First-principles data

formula & symmetry & case & theory & LDA decomposition energy (compound minus competing-phase mixture) [meV per atom] \\
\hline
ZrRh$_3$Au$_2$ & #164 & compare: mixture & LDA against the same mixture relaxed again & 27 \\